First-principles data

r²SCAN+rVV10 gives C$_6$O$_{11}$S (P2$_1$) a unit cell volume of 541.8 Å³ and a number of formula units Z of 2.
DFT (PBEsol) predicts that W$_2$Ta (Fmmm) has a unit-cell volume of 194.6 Å³, a number of formula units Z of 4 and a volume per atom of 16.22 Å³.
r²SCAN+rVV10 gives KMn2PSe (Cmcm) a unit cell volume (Z = 4) of 451.2 Å³.
DFT (PBEsol) gives Al$_2$CoIr (P4/mmm) a volume of the conventional unit cell of 49.44 Å³ and a number of atoms in the cell of 4.
r²SCAN+rVV10 predicts that CrRb$_2$CsF$_6$ (Fm-3m) has a volume of the conventional unit cell (40 atoms) of 789.2 Å³.
DFT (PBEsol) predicts that SnSi$_7$ (R3m) has a unit cell volume (hexagonal axes) of 518.8 Å³ and a number of formula units Z of 3.
rVV10 gives Ga$_3$N$_2$As (R32) a conventional cell volume (hexagonal axes) of 762.3 Å³ and a number of formula units Z of 6.
DFT (PBEsol) predicts that TiCuInCl$_6$ (P312) has a unit cell volume (Z = 1) of 226.2 Å³ and a volume per atom of 25.14 Å³.
r2SCAN meta-GGA predicts that hexagonal YPO$_4$ has a unit cell volume (18 atoms) of 255.6 Å³.
rev-vdW-DF2 gives 2H-SiC a unit-cell volume (4 atoms) of 41.81 Å³.
CHGNet 0.3.0 (machine-learned potential) predicts that VTaN$_2$ (P3m1) has a cell volume of 48.13 Å³, a number of atoms in the cell of 4 and a volume per atom of 12.03 Å³.
r2SCAN meta-GGA predicts that Sc$_4$Sb$_3$Se (Pmm2) has a cell volume of 198.0 Å³ and a number of formula units Z of 1.
DFT (PBEsol) gives Co$_2$W (C2/m) a unit cell volume of 141.3 Å³, a number of formula units Z of 4 and a volume per atom of 11.78 Å³.
r2SCAN meta-GGA predicts that Al$_2$Sc$_2$YN$_5$ (C2/m) has a volume of the conventional unit cell (40 atoms) of 436.3 Å³.
r2SCAN meta-GGA gives Y$_2$P$_4$O$_{13}$ (C222$_1$) a conventional cell volume (76 atoms) of 1050 Å³.
r2SCAN meta-GGA predicts that VTh$_2$N$_3$ (Immm) has a unit cell volume of 177.6 Å³ and a number of formula units Z of 2.
r2SCAN meta-GGA predicts that CuCaSi (P6$_3$/mmc) has a volume of the conventional unit cell of 120.6 Å³ and a number of formula units Z of 2.
r2SCAN meta-GGA gives YRh6Zn5 (Immm) a unit cell volume (24 atoms) of 343.2 Å³.
r²SCAN+rVV10 gives La2AlSe (Cmcm) a volume of the conventional unit cell of 467.5 Å³ and a number of atoms in the cell of 16.
DFT (PBEsol) gives AlGaB$_3$N$_5$ (R3m) a unit cell volume (hexagonal axes, 30 atoms) of 234.8 Å³ and a volume per atom of 7.827 Å³.
r²SCAN+rVV10 predicts that Pd$_4$Nb$_3$Si$_4$ (Immm) has a cell volume V of 332.9 Å³ and a number of atoms in the cell of 22.
SevenNet-l3i5 (machine-learned potential) gives RhNiMg$_4$ (P2/m) (remark: doubtful: it relaxed to a cell whose proportions differ from the given one's by over 8%) a conventional cell volume (Z = 1) of 101.6 Å³.
r²SCAN+U gives Ni2CoMn3(PO4)6 (P1) a cell volume V (36 atoms) of 415.8 Å³ and a volume per atom of 11.55 Å³.
MACE-MPA-0 (machine-learned potential) predicts that cristobalite-type BAsO$_4$ (I-4) has a unit cell volume of 148.0 Å³ and a number of formula units Z of 2.